formula  symmetry  case  functional  result  observed
Mo5Ge3C  P63/mcm  -  r²SCAN  mass per unit volume 9.34 g/cm3; energy relative to the most stable decomposition products 78 meV/atom; atomization energy per atom 5.34 eV per atom; Fermi-level density of states 0.65 per eV per atom  -
ZrHfO2F4  #44  -  r²SCAN  mass per unit volume 6.05 g/cm3; energy relative to the most stable decomposition products 50 meV/atom; atomization energy per atom 6.56 eV per atom  -
ZnSiP2 (zinc silicon diphosphide)  #115  -  r²SCAN+rVV10  mass per unit volume 3.45 g/cm3; energy relative to the most stable decomposition products 47 meV/atom; atomization energy per atom 3.75 eV per atom  ZnSiP2 (I-42d): density 3.39 g/cm³ (X-ray)
Br (elemental bromine)  #225  -  r²SCAN+D3  mass per unit volume 5.24 g/cm3; energy relative to the most stable decomposition products 688 meV/atom; Fermi-level density of states 1.62 per eV per atom  Br2 (solid, Cmce): density 4.05 g/cm³
MoFe4Ba3O12  #146  -  r²SCAN+U  mass per unit volume 6.14 g/cm3; energy relative to the most stable decomposition products 96 meV/atom  -
Be14Ni3Hf2  #160  -  r²SCAN  mass per unit volume 6.00 g/cm3; atomization energy per atom 4.54 eV per atom; Fermi-level density of states 0.31 per eV per atom  -
BiInF6  R-3  -  r²SCAN+rVV10  mass per unit volume 5.82 g/cm3; energy relative to the most stable decomposition products 76 meV/atom; atomization energy per atom 3.99 eV per atom  -
WC (tungsten monocarbide)  #225  -  r²SCAN  mass per unit volume 15.64 g/cm3; atomization energy per atom 7.48 eV per atom; Fermi-level density of states 0.498 per eV per atom  WC (P-6m2): density 15.63 g/cm³ (given as specific gravity); WC (hexagonal, P-6m2): cohesive energy 8.31 eV per atom (atomization energy from thermochemical data at 298 K)
PtCdMgO4  #74  -  r²SCAN  mass per unit volume 7.72 g/cm3; energy relative to the most stable decomposition products 0 meV/atom; atomization energy per atom 4.37 eV per atom  -
TaSeS  R3m  -  GGA-PBE  mass per unit volume 6.88 g/cm3; energy relative to the most stable decomposition products -3 meV/atom; atomization energy per atom 5.55 eV per atom; Fermi-level density of states 0.90 per eV per atom  -
TiPtAs  P-62m  -  r²SCAN+rVV10  mass per unit volume 11.11 g/cm3; energy relative to the most stable decomposition products 185 meV/atom; atomization energy per atom 5.47 eV per atom; Fermi-level density of states 0.30 per eV per atom  -
MgSrO2  #123  -  GGA-PBEsol  mass per unit volume 4.328 g/cm3; average distance from each atom to its closest neighbor 2.390 Å; mean interatomic distance between strontium and its 6 nearest neighbouring atoms 2.399 Å; mean interatomic distance between magnesium and its 6 nearest neighbouring atoms 2.399 Å  -
Th2AuN2H  #160  -  r²SCAN+rVV10  mass per unit volume 10.02 g/cm3; atomization energy per atom 6.07 eV per atom  -
V2O5  Fdd2  -  r²SCAN+rVV10  mass per unit volume 2.70 g/cm3; atomization energy per atom 5.87 eV per atom  V2O5 (Pmmn): density 3.357 g/cm³, cohesive energy 5.68 eV per atom (atomization enthalpy at 298 K, from measured heats, thermochemical cycle)
InCu4Sc  #216  -  r²SCAN  mass per unit volume 7.97 g/cm3; energy relative to the most stable decomposition products -62 meV/atom; atomization energy per atom 3.97 eV per atom; Fermi-level density of states 0.07 per eV per atom  -
La2TiAl3  R-3m  -  r²SCAN  mass per unit volume 4.88 g/cm3; energy relative to the most stable decomposition products 25 meV/atom; atomization energy per atom 4.32 eV per atom; Fermi-level density of states 0.13 per eV per atom  -
IrSbTe  #29  -  r²SCAN+rVV10  mass per unit volume 11.06 g/cm3; energy relative to the most stable decomposition products -94 meV/atom; atomization energy per atom 4.79 eV per atom  IrSbTe (pyrite type, P213): density 11.2 g/cm³ (298 K, ordered, X-ray density)
PbNiO3 (lead nickelate)  #62  -  r²SCAN  mass per unit volume 9.33 g/cm3; energy relative to the most stable decomposition products 14 meV/atom; atomization energy per atom 4.27 eV per atom; Fermi-level density of states 0.11 per eV per atom  -
PdRaH2  #123  -  r²SCAN+rVV10  mass per unit volume 8.60 g/cm3; energy relative to the most stable decomposition products 50 meV/atom; atomization energy per atom 3.18 eV per atom; Fermi-level density of states 0.19 per eV per atom  -
HgSi3Te6  #2  spin-unpolarized  GGA-PBE  mass per unit volume 2.88 g/cm3; atomization energy per atom 2.88 eV per atom  -
Al6Mg2Ce2C7  #166  -  r²SCAN  mass per unit volume 4.43 g/cm3; energy relative to the most stable decomposition products 39 meV/atom; atomization energy per atom 5.32 eV per atom; Fermi-level density of states 0.15 per eV per atom  -
NiRbO2  #122  -  r²SCAN  mass per unit volume 4.59 g/cm3; atomization energy per atom 4.02 eV per atom  -
TiFeCoGe  R-3m  -  r²SCAN  mass per unit volume 8.00 g/cm3; energy relative to the most stable decomposition products 74 meV/atom; atomization energy per atom 4.87 eV per atom; Fermi-level density of states 0.29 per eV per atom  -
IrPtK2Te4  #164  -  r²SCAN  mass per unit volume 7.05 g/cm3; atomization energy per atom 3.58 eV per atom; Fermi-level density of states 0.40 per eV per atom  -
TlCsCl2  #225  -  r²SCAN+rVV10  mass per unit volume 5.52 g/cm3; energy relative to the most stable decomposition products 27 meV/atom; atomization energy per atom 3.19 eV per atom  -
alpha-pentatantalum trisilicide  #140  -  r²SCAN  mass per unit volume 13.01 g/cm3; energy relative to the most stable decomposition products 53 meV/atom; atomization energy per atom 7.34 eV per atom; Fermi-level density of states 0.42 per eV per atom  density 13.06 g/cm³ (given as specific gravity)
anatase-type zirconium(IV) oxide  -  -  GGA-PBE  mass per unit volume 4.68 g/cm3; energy relative to the most stable decomposition products 7 meV/atom; atomization energy per atom 7.56 eV per atom  ZrO2 (P21/c): cohesive energy 7.59 eV per atom (atomization enthalpy at 298 K, from measured heats, thermochemical cycle); ZrO2 (α, monoclinic, P21/c): density 5.68 g/cm³ (293 K)
HfLiKTe3  #63  -  r²SCAN  mass per unit volume 5.54 g/cm3; energy relative to the most stable decomposition products 15 meV/atom; atomization energy per atom 3.74 eV per atom  -
LiMg2Sb  Fm-3m  -  r²SCAN  mass per unit volume 3.24 g/cm3; energy relative to the most stable decomposition products 402 meV/atom; atomization energy per atom 2.01 eV per atom; Fermi-level density of states 0.37 per eV per atom  -
K2AsF5  Cmcm  -  r²SCAN  mass per unit volume 3.29 g/cm3; energy relative to the most stable decomposition products -34 meV/atom; atomization energy per atom 3.81 eV per atom  -
NaCs4I3  #221  -  r²SCAN  mass per unit volume 3.07 g/cm3; atomization energy per atom 2.20 eV per atom  -
BiNiO3  R3c  -  r²SCAN+U  mass per unit volume 8.56 g/cm3; energy relative to the most stable decomposition products 65 meV/atom  -